We ran r2SCAN on ordered PdIn$_{0.5}$Ga$_{0.5}$ (space group Fm-3m, No. 225) and found that its magnetic moment per atom is 0.00 μB per atom.

When LuNiGa (space group P-62m) is calculated with r2SCAN, the shear modulus μ is 35 GPa and the Young's modulus (Y) is 95 GPa.

When calcium indium nitride (CaIn$_{5}$N$_{2}$) (space group P-3m1, No. 164) is calculated with r2SCAN+rVV10, the average volume per atom is 19.9 Å3/atom.

We ran r2SCAN, quasi-harmonic to first order on Ag$_{3}$Sn intermetallic (space group P6$_{3}$/mmc, No. 194) and found that its mean linear thermal expansion coefficient at 300 K from r2SCAN is 23.8 ×10⁻⁶ K⁻¹, its average Grüneisen parameter at 300 K (r2SCAN) is 2.83 and its r2SCAN thermal pressure coefficient at 300 K is 6.13 MPa/K. As measured, Ag3Sn (Pmmn) has a linear thermal expansion coefficient of 21 10⁻⁶/K (298 to 333 K).

We ran PBE on Sr$_{2}$Cu$_{3}$O$_{2}$(BO$_{3}$)$_{2}$ (space group C2/m, No. 12) and found that its magnetic moment per atom is 0.07 μB per atom.

We ran PBEsol on tungsten vanadium carbide (WVC$_{2}$) (space group P-6m2, No. 187) and found that its lowest zone-centre optic mode frequency (negative when imaginary) is 203.4 cm-1, its phonon-limited basal-plane resistivity at 300 K is 33.89 μΩ cm, its phonon-limited electrical resistivity ρ$_{c}$ at 300 K is 67.92 μΩ cm, its EPC constant λ is 0.708 and its 300 K electron mean free path is 2.865 nm.

We ran PBEsol on B1 CaS (+1.5% biaxial strain parallel to (001), zero out-of-plane strain) and found that its mean nearest-neighbor separation is 2.816 Å, its minimum first-shell distance around S is 2.816 Å and its d$_{max}$ from S to its first coordination shell is 2.858 Å.

When CeNp3O8 (space group Cmmm) is calculated with r2SCAN, the magnetic moment per atom is 0.75 μB per atom.

When hexagonal Li$_{3}$P (space group P6$_{3}$/mmc, No. 194) is calculated with GW (G0W0 from PBE), the calculated bandgap is 1.46 eV.

We ran r2SCAN on LaIrZn$_{2}$ intermetallic (space group Cmcm, No. 63) and found that its crystallographic density D$_{x}$ is 9.70 g/cm³, its cohesive energy is 4.05 eV atom⁻¹ and its DOS at the Fermi level is 0.53 per eV per atom.

We ran HSE06 on yttrium chromium selenide (YCr$_{2}$Se$_{4}$) (space group C2/m, No. 12) and found that its maximum on-site magnetic moment is 3.36 Bohr magnetons, its magnetization is 0.50 T and its lowest energy among non-FM spin configurations, referenced to FM is 23 meV per magnetic atom.

When gadolinium scandium chloride (GdScCl$_{6}$) (space group R-3, No. 148) is calculated with r2SCAN, the enthalpy of formation is -2.48 eV atom⁻¹.